According to r²SCAN, monoclinic Cu$_3$SnP$_7$ [P2$_1$/m] has an electron mass in the lightest direction of 0.22 mₑ, an electron mass in the heaviest direction of 1.19 mₑ, an electrons' distance to the next band at their edge of 0.44 eV, an electrons' least distance to the next band, among the states near their edge of 0.30 eV, a distance from the electrons' edge to the other spin's of 0.00 eV and a hole mass in the lightest direction of 0.31 mₑ.